Calculated properties

trigonal Hf2SnS2Se4 [P3m1, trigonal]
functional: r2SCAN+rVV10
calculated smallest direct gap: 1.651 eV